{"formula": "hexagonal AuTa2C", "sg": "P63/mmc", "xc": "r2SCAN", "mean atomic volume [Å³ per atom]": 14.7}
{"formula": "Rh0.25Ir0.75Si", "sg": "Pnma", "case": "randomly mixed alloy", "xc": "r2SCAN", "mean atomic volume [Å³ per atom]": 14.0}